Simulation summary

As₃MgRh₄Y₂ [P-4m2]; DFT-r2SCAN; real part of the relative permittivity at 633 nm: 3.4; dielectric loss factor ε″ at 633 nm wavelength: 14
PrCd [Pm-3m], (110) surface, ending in PrCd over PrCd; DFT-r2SCAN; outward relaxation of surface Pr atoms relative to the slab center: 0.04 Å; outward relaxation of surface Cd atoms relative to the slab center: -0.15 Å
Ag₂Au₄Zn [Cmmm]; DFT-r2SCAN; number of 4d electrons per silver atom in filled states: 9.9; barycentre of the filled part of the Ag 4d band referenced to the Fermi energy: -4.57 eV; number of 5d electrons per gold atom in filled states: 9.8; barycentre of the filled part of the Au 5d band referenced to the Fermi energy: -4.56 eV; number of 3d electrons per zinc atom in filled states: 10; barycentre of the filled part of the Zn 3d band referenced to the Fermi energy: -7.94 eV
Sr2AuZn [P21/m]; DFT-r2SCAN; volume per atom: 30.4 Å3/atom
Y2Co4AlGe3 [P-4m2]; DFT-r2SCAN; largest magnetic moment from the spin density integrated over an atomic sphere: 1.30 μ_B
Mo₅Ta₆Ti [Cmmm]; DFT-r2SCAN; V_zz(Ti): 0.32 ×10²¹ V/m²; quadrupole asymmetry parameter for titanium: 0.34; Ti quadrupolar coupling constant C_Q (absolute value): 1.90 MHz; Ti NQR frequency ν_NQR (highest line): 0.402 MHz
GaLaSe₂ [P2₁], at 4 GPa; DFT-HSE06; computed electronic band gap: 1.01 eV
B₄Mn₂Ta [Immm]; MACE-MPA-0 (machine-learned potential); volume per atom: 8.6 Å3/atom
Cu3Au(111) on MoO2(100) (tugarinovite structure); r2SCAN+rVV10; work of interfacial separation per unit area: 1.22 J/m²; adhesion energy W_ad (capped at twice the metal's surface energy): 1.22 J/m²; contact angle θ: 104 deg; interfacial distance: 1.96 Å
CdF₂I₂Tl₂ [I4/mmm]; r2SCAN+rVV10; distance between the nearest cadmium and fluorine atoms: 2.33 Å; distance between the nearest cadmium and iodine atoms: 2.87 Å; distance between the nearest thallium and fluorine atoms: 2.98 Å
SSe₃Zr₂ [Pmn2₁], at 300 K; r2SCAN+rVV10; size of cubic forces relative to harmonic forces in per cent for classical thermal motion: 18; 100 × τ_4ph⁻¹/τ_total⁻¹ for heat-carrying modes: 8; tunnelling contribution as a percentage of thermal conductivity: 2
Fe₂TiZr [P4/mmm]; DFT-r2SCAN; bare conduction-electron plasma energy E_p: 5.62 eV; lowest plasmon excitation energy: 14.83 eV; opaque-surface solar absorptance α_sol: 43 %; T_lum (film thickness 10 nm): 25 %; hyperbolic bandwidth: 0.00 eV; interband ε_2 averaged over 800–2500 nm: 24
RbAg2TaTe4 [I-42m]; DFT-HSE06; computed electronic band gap: 0.51 eV
CNb₂ [P-3m1], -1.2% uniaxial strain along [0001]; DFT-HSE06; lowest zone-center optical phonon frequency (negative if imaginary): 171.4 cm⁻¹
Gd₂Mn₃S₁₂Sb₄ [P-1]; DFT-r2SCAN; elastic stiffness constant C44: 27.5 GPa; elastic stiffness constant C55: 21.4 GPa; elastic stiffness constant C66: 27.8 GPa; elastic stiffness constant C14: 1.7 GPa; elastic stiffness constant C15: -11.0 GPa; elastic stiffness constant C16: -4.5 GPa
As₂NiU [P4/nmm], (001) facet; DFT-r2SCAN; surface energy per unit area: 1.04 J/m²